Calculated properties

formula, symmetry, method, magnetisation μ0M in r2SCAN [T]
monoclinic CrPoI, P2_1/m, r2SCAN meta-GGA, 0.00
orthorhombic LaCo4Al, Cmmm, r2SCAN meta-GGA, 0.00